{"compound": "InPSe3S", "space_group": "P1", "method": "DFT-r2SCAN", "refractive index for light polarized at θ = 65° from z and φ = −86° from x": 2.455, "refractive index for light polarized at θ = 87° from z and φ = −177° from x": 2.505, "refractive index for light polarized at θ = 25° from z and φ = 87° from x": 2.578}
{"compound": "Zn2SeS", "space_group": "P3m1", "method": "DFT-r2SCAN", "refractive index for light polarized perpendicular to the c axis": 2.408, "n (E ∥ c)": 2.429}